tetragonal GePd2Si (space group P4mm, no. 99); PBEsol; cell volume: 58.73 Å³; number of atoms in the cell: 4; volume per atom: 14.68 Å³
monoclinic Ca3O12Sr (space group C2, no. 5); PBEsol; cell volume: 400.7 Å³; number of formula units Z: 2; volume per atom: 12.52 Å³
orthorhombic Cu2NiSn (space group Amm2, no. 38); PBEsol; cell volume: 212.8 Å³; number of formula units Z: 4
orthorhombic Cd6GeLa2Si (space group Amm2, no. 38); HISS; cell volume: 472.2 Å³; number of atoms in the cell: 20; volume per atom: 23.61 Å³
orthorhombic InN2Sc (space group Pmma, no. 51); PBEsol; cell volume (16 atoms): 189.8 Å³
B20 RuSi; vdW-DF-cx; cell volume (Z = 4): 105.3 Å³
hexagonal ScSe3Zr (space group P-6c2, no. 188); r²SCAN; cell volume: 244.0 Å³; number of formula units Z: 2
triclinic AgCl12Nb2 (space group P-1, no. 2); rVV10; cell volume (15 atoms): 378.1 Å³
tetragonal Ba2NbO6Zr (space group P4/mmm, no. 123); PBEsol; cell volume (Z = 1): 140.6 Å³
LaAlSn2 (space group P4/mmm); r²SCAN; cell volume (Z = 1): 103.3 Å³; volume per atom: 25.82 Å³
tetragonal Pb2S2SeZn (space group I-4m2, no. 119); PET-OMAD-S (machine-learned potential); cell volume (Z = 2): 350.2 Å³
rhombohedral AsNa2O6Ta (space group R-3, no. 148); PBE; cell volume (hexagonal axes, 30 atoms): 328.0 Å³; volume per atom: 10.93 Å³
monoclinic AlFe6Ga2 (space group C2/m, no. 12); r²SCAN; cell volume (Z = 2): 225.4 Å³
orthorhombic RbSe3Tl (space group Cmc2_1, no. 36); r2SCAN+rVV10; cell volume (Z = 4): 621.0 Å³
rock-salt GaP (space group Fm-3m); GFN1-xTB (tight binding); cell volume (Z = 4): 148.9 Å³
InGaS2 (space group P-6m2); PBE+D3(BJ); cell volume (8 atoms): 189.2 Å³; volume per atom: 23.65 Å³
Mg2Pb2TeSSe2 (space group P-1); r²SCAN; cell volume: 410.6 Å³; number of atoms in the cell: 16
hexagonal MoTe2; r2SCAN+rVV10; cell volume: 154.1 Å³; number of formula units Z: 2
vacancy-ordered double perovskite Cs2I6Sn; r²SCAN; cell volume (36 atoms): 1659 Å³
Ti2SiGeO8 (space group Imm2); LAK; cell volume: 231.8 Å³; number of formula units Z: 2; volume per atom: 9.658 Å³
BeIn15As15Se (space group R3m); HSEsol; cell volume (hexagonal axes): 2606 Å³; number of atoms in the cell: 96; volume per atom: 27.15 Å³
Ba2SrMgZn2Se6 (space group C2/m); SOGGA; cell volume: 631.9 Å³; number of formula units Z: 2; volume per atom: 26.33 Å³
monoclinic Al11IrSr (space group C2/m, no. 12); r²SCAN; cell volume (26 atoms): 450.1 Å³; volume per atom: 17.31 Å³
La2PdPtBi2 (space group I-42d); HSE06; cell volume (Z = 4): 658.6 Å³